* TiGeSi2O8 in Imm2: r2SCAN conventional cell volume 212.5 Å³, number of formula units Z 2
* W2MoCo3 in Pmm2: r2SCAN cell volume V 77.84 Å³, number of atoms in the cell 6
* calcium ferrite-type NaAlSiO4: r2SCAN unit-cell volume 245.0 Å³, number of formula units Z 4, volume per atom 8.750 Å³
* Pd7Cu4Sn in P-3m1: r2SCAN volume of the conventional unit cell 171.6 Å³, number of atoms in the cell 12
* W2MoVO8 in Cmm2: r2SCAN conventional cell volume (Z = 2) 257.0 Å³, volume per atom 10.71 Å³
* Th3Ni3As4 in I-43d: r²SCAN+rVV10 conventional cell volume 767.6 Å³, number of formula units Z 4
* GeSb2Te4 in R3m: r²SCAN+rVV10 unit cell volume (hexagonal axes) 656.2 Å³, number of atoms in the cell 21, volume per atom 31.25 Å³
* AgIn12Bi6 in R-3: PBEsol volume of the unit cell (hexagonal axes, 57 atoms) 1588 Å³
* Ba2SrSi6N2O12 in P3: PBEsol volume of the conventional unit cell 306.5 Å³, number of formula units Z 1
* GdIn7Se19S in P2_1: r²SCAN+rVV10 unit cell volume (56 atoms) 1587 Å³, volume per atom 28.34 Å³
* CaAu3Si in I4mm: LDA conventional cell volume (Z = 2) 192.2 Å³
* CuSbSe2 in R-3m: r²SCAN+SOC volume of the conventional unit cell (hexagonal axes, 12 atoms) 256.7 Å³, volume per atom 21.39 Å³
* K2Na2Ag2SbBi in Pm: r2SCAN unit-cell volume 249.2 Å³, number of formula units Z 1
* YScAl4N6 in Cm: r2SCAN cell volume (24 atoms) 241.6 Å³
* Cu in Fm-3m: SCAN cell volume (4 atoms) 45.48 Å³
* Ga3AlS6 in R3: r2SCAN unit-cell volume (hexagonal axes) 537.5 Å³, number of atoms in the cell 30
* Sb2AsPO8 in C2: PBE unit cell volume (24 atoms) 392.7 Å³
* InBiO4 in Cmcm: HSE06 unit-cell volume 369.4 Å³, number of formula units Z 4, volume per atom 15.39 Å³
* Cd2STe in P-4m2: LDA conventional cell volume 114.8 Å³, number of atoms in the cell 4, volume per atom 28.70 Å³
* BaSe3 in C2/m: PET-OMat-S+D3(BJ) (machine-learned potential) unit cell volume 230.8 Å³, number of atoms in the cell 8, volume per atom 28.84 Å³
* Al3P2As in P3m1: PBE cell volume (Z = 2) 260.6 Å³
* scheelite-type YVO4: r2SCAN cell volume V (Z = 4) 283.9 Å³, volume per atom 11.83 Å³
* W2Re2S4TeSe3 in Pm: PBE+D3(BJ) volume of the conventional unit cell 227.5 Å³, number of formula units Z 1
* LiCrO2 in P2/c: PBEsol volume of the conventional unit cell (8 atoms) 67.73 Å³, volume per atom 8.466 Å³